| crystal | space group | functional | result |
|---|---|---|---|
| zirconium tungsten vanadium carbide Zr₂WVC₄ | R3m | DFT (PBEsol) | cell volume V (hexagonal axes, 24 atoms) 264.4 Å³; volume per atom 11.02 Å³ |
| kalsilite (KAlSiO₄) | P6₃ | r2SCAN meta-GGA | cell volume V 201.8 Å³; number of atoms in the cell 14 |
| lutetium silver oxide LuAgO₂ | P6₃/mmc | PBEsol+U+D3 | cell volume V 122.0 Å³; number of formula units Z 2 |
| YHf2Zr3N6 | C2/m | DFT (PBEsol) | cell volume V (24 atoms) 287.9 Å³ |
| Li₃SbS₃ | R3̄ | DFT (PBEsol) | cell volume V (hexagonal axes, 42 atoms) 830.0 Å³; volume per atom 19.76 Å³ |
| SnGe₂C | R3m | DFT (PBEsol) | cell volume V (hexagonal axes) 230.9 Å³; number of formula units Z 3 |
| barium strontium iridium sulfide Ba₂Sr₂IrS₆ | R32 | DFT (PBEsol) | cell volume V (hexagonal axes, Z = 6) 1617 Å³ |
| strontium nickel zinc antimonide Sr₃NiZn₂Sb₄ | Pma2 | r2SCAN meta-GGA | cell volume V (Z = 4) 1091 Å³ |